We ran PBEsol on SrZrO3 in Amm2 and found that its conventional cell volume (Z = 2) is 143.4 Å³.
We ran PBEsol on Pb5S3SeTe in Imm2 and found that its volume of the conventional unit cell is 555.7 Å³, its number of atoms in the cell is 20 and its volume per atom is 27.78 Å³.
When NaSb in P4/mmm is calculated with SCAN, the volume of the conventional unit cell (2 atoms) is 50.62 Å³.
When FeAl₅ in P6̄2m is calculated with r2SCAN (remark: doubtful), the volume of the conventional unit cell is 84.47 Å³ and the number of atoms in the cell is 6.
When LiSbTe₂ in R3̄m is calculated with PBEsol, the cell volume (hexagonal axes) is 328.4 Å³, the number of formula units Z is 3 and the volume per atom is 27.37 Å³.
When Fe₃Se₄ (triiron tetraselenide) in C2/m is calculated with PET-OMat-S (machine-learned potential), the cell volume V is 230.8 Å³ and the number of atoms in the cell is 14.
We ran r2SCAN+rVV10 on NpHBr₂ in P6₃/mmc and found that its cell volume V is 189.8 Å³ and its number of atoms in the cell is 8.
We ran PET-OMat-S (machine-learned potential) on MgO (magnesium oxide) in F4̄3m and found that its unit-cell volume is 98.31 Å³ and its number of formula units Z is 4.
When AgAuHgSiS4 in I-4 is calculated with PET-OMAD-S (machine-learned potential), the cell volume (16 atoms) is 345.1 Å³.
We ran r2SCAN+rVV10 on monoclinic ferric arsenate and found that its volume of the conventional unit cell is 295.7 Å³ and its number of formula units Z is 4.
When Ca₂NCl (calcium nitride chloride) in R3̄m is calculated with r2SCAN, the volume of the conventional unit cell (hexagonal axes, Z = 3) is 227.2 Å³.
We ran PBEsol on LiScIrAs in F-43m and found that its unit cell volume (16 atoms) is 234.5 Å³ and its volume per atom is 14.66 Å³.
When B1 zinc telluride is calculated with TM, the unit cell volume is 178.6 Å³ and the number of atoms in the cell is 8.
We ran r2SCAN on YSc₃C₂ in R3̄m and found that its unit cell volume (hexagonal axes, Z = 6) is 687.8 Å³ and its volume per atom is 19.11 Å³.
When chalcopyrite InAlAs₂ is calculated with r2SCAN+rVV10, the conventional cell volume is 403.0 Å³, the number of formula units Z is 4 and the volume per atom is 25.19 Å³.
When SrLaAg₂Sn₂ in P3̄m1 is calculated with vdW-DF-cx, the volume of the unit cell is 161.1 Å³ and the number of formula units Z is 1.